Calculated properties

Q: What does LDA give for hexagonal Au1 La1 (P6₃/mmc) (remark: doubtful: it relaxed to a cell whose proportions differ from the given one's by over 8%)?
A: The density of states within about 0.2 eV of the Fermi level is 1.015 states/eV per atom and the mean Fermi velocity is 2.533 10⁵ m/s.

Task: estimate the HSE06 result for tetragonal Al2 Ga1 Zr1 (P4/mmm).
Answer: density of states within about 0.2 eV of the Fermi level 0.412 states/eV per atom and mean Fermi velocity 7.656 10⁵ m/s